First-principles data

r2SCAN gives luzonite Ga0.75Al0.25As a volume at 300 K of 22.95 Å³/atom, a density at 300 K of 4.85 g/cm³, a static bulk modulus of 73 GPa, a bulk modulus at 0 K of 72 GPa, a bulk modulus at 300 K of 71 GPa and a heat capacity at constant pressure at 300 K of 46.0 J/(mol K).
r2SCAN predicts that MgIrSn2 (Cmcm, orthorhombic) has an energy above hull of 0.0 meV/atom, a cohesive energy of 4.19 eV/atom, a states at Fermi level of 0.27 per eV per atom, an unenhanced Sommerfeld coefficient of 2.56 mJ/(mol K²), a density of 9.24 g/cm³ and a formation energy with spin-orbit coupling of -0.336 eV/atom.
PBEsol+DMFT predicts that Hf2CrMn (Fm-3m, cubic) (under uniaxial strain of -3% in the [111] direction) has an electronic heat capacity coefficient γ of 43.20 mJ/(mol K²).
r2SCAN predicts that LiAu3Sn4 (P63mc, hexagonal) has an energy above hull of 0.0 meV/atom, a cohesive energy of 3.36 eV/atom, a states at Fermi level of 0.27 per eV per atom, an unenhanced Sommerfeld coefficient of 5.20 mJ/(mol K²), a density of 9.71 g/cm³ and a formation energy with spin-orbit coupling of -0.267 eV/atom.
r2SCAN predicts that ordered Sn0.25Ge0.5Si0.25O2 (Cmmm, orthorhombic) has a lowest optical phonon at the zone centre (negative if imaginary) of 163.3 cm⁻¹, a mean linear thermal expansion coefficient at 300 K of 4.827 10⁻⁶/K, a mean Grüneisen parameter at 300 K of 1.218, a heat capacity at constant pressure at 300 K of 50.28 J/(mol K) and an entropy at 298.15 K of 39.21 J/(mol K).
r2SCAN gives SrAu4Ge3 (P4/mmm, tetragonal) an energy above hull of 64 meV/atom, a cohesive energy of 3.68 eV/atom, a states at Fermi level of 0.34 per eV per atom, an unenhanced Sommerfeld coefficient of 6.40 mJ/(mol K²), a density of 10.93 g/cm³ and a formation energy with spin-orbit coupling of -0.295 eV/atom.
r2SCAN+U, quasi-harmonic to first order, at constant pressure, with the electrons' part, if any gives Cd3MnO4 (I4/mmm, tetragonal) a heat capacity at constant pressure at 300 K by r2SCAN+U of 181.6 J/(mol K).
PBEsol gives InS (Pnnm) (remark: doubtful: it relaxed to a cell whose proportions differ from the given one's by over 8%) a mean linear thermal expansion coefficient at 300 K of 2.946 10⁻⁶/K, a mean Grüneisen parameter at 300 K of 0.137, a heat capacity at constant pressure at 300 K of 46.56 J/(mol K) and an entropy at 298.15 K of 71.16 J/(mol K). Measurements on it find a heat capacity of 48.1 J/(mol K) (298 K) and a standard entropy of 16.5 cal/(mol K) (298 K).
r2SCAN gives SrIr3Si7 (R-3c, rhombohedral) an energy above hull of 12 meV/atom, a cohesive energy of 5.68 eV/atom, a states at Fermi level of 0.25 per eV per atom, an unenhanced Sommerfeld coefficient of 6.5 mJ/(mol K²), a density of 8.34 g/cm³ and a formation energy with spin-orbit coupling of -0.597 eV/atom.
PBEsol predicts that Mg2AsN3 (Cmc21) has a mean electronic relative permittivity of 4.794, a mean linear thermal expansion coefficient at 300 K of 4.651 10⁻⁶/K, a mean Grüneisen parameter at 300 K of 0.785, a heat capacity at constant pressure at 300 K of 105.06 J/(mol K), an entropy at 298.15 K of 87.72 J/(mol K) and a long-wavelength refractive index (mean over directions) of 2.189.
PBEsol+DMFT gives ordered Ta2.5Nb0.5Te4 (Pm, monoclinic) an electronic heat capacity coefficient γ of 9.212 mJ/(mol K²).
PBEsol gives CaMg2Sb2 (P-3m1, trigonal) (P = 2 GPa) an entropy at 298.15 K of 173.05 J/(mol K).